Simulation summary

| Crystal | Symmetry | Theory | Result |
|---|---|---|---|
| NiWS4 | P2/c | DFT (PBEsol) | volume of the unit cell (12 atoms) 189.6 Å³; volume per atom 15.80 Å³ |
| Na2CrSe2 | Immm | r²SCAN+rVV10 | unit cell volume 225.7 Å³; number of atoms in the cell 10 |
| Nb4ZrN5 | Immm | DFT (PBE) | cell volume (20 atoms) 219.9 Å³; volume per atom 11.00 Å³ |
| In4AlN4Sb | Imm2 | DFT (PBEsol) | volume of the unit cell (20 atoms) 347.5 Å³ |
| AlLaSn | P4/nmm | DFT (r2SCAN) | conventional cell volume 161.0 Å³; number of formula units Z 2 |
| CoSnNbO6 | P21 | r²SCAN+U+rVV10 | volume of the unit cell 381.6 Å³; number of formula units Z 4 |
| In3C2 | Pmmm | DFT (r2SCAN) | volume of the conventional unit cell 1077 Å³; number of formula units Z 11 |
| SrAu2In | R-3m | hybrid DFT (HSE06) | unit-cell volume (hexagonal axes, 12 atoms) 310.2 Å³ |
| Ti2NbB4 | Immm | DFT (r2SCAN) | cell volume V 139.0 Å³; number of formula units Z 2 |
| Ga2SiSe | I-42d | HISS | conventional cell volume (Z = 4) 366.3 Å³; volume per atom 22.90 Å³ |
| LaRhAs | P63/mmc | DFT (r2SCAN) | volume of the unit cell (Z = 2) 132.2 Å³; volume per atom 22.03 Å³ |
| VSn | I4/mmm | SevenNet-l3i5 (machine-learned potential) | conventional cell volume 154.2 Å³; number of formula units Z 4 |
| K2HgTeSe | P21/m | r²SCAN+rVV10 | unit cell volume (10 atoms) 348.0 Å³; volume per atom 34.80 Å³ |
| RbSb2(C2O4)F5 | P212121 | DFT (r2SCAN) | cell volume V (Z = 4) 897.1 Å³ |
| NbMoAs2S4 | P2/m | DFT (r2SCAN) | cell volume 331.4 Å³; number of formula units Z 2 |
| SnSi3 | Cmcm | WC | unit cell volume 372.0 Å³; number of formula units Z 4 |